Within DFT-PBEsol, ZrCo2Si2 (I4/mmm) is found to have a cell volume V (Z = 2) of 131.4 Å³ and a volume per atom of 13.14 Å³.